DFT results

formula	symmetry	theory	result
Ni9HfTi8	P31m	MACE-MPA-0 (machine-learned potential)	volume of the conventional unit cell 250.1 Å³; number of formula units Z 1
tetragonal WMoC	I-4m2	PBEsol	volume of the conventional unit cell (12 atoms) 145.5 Å³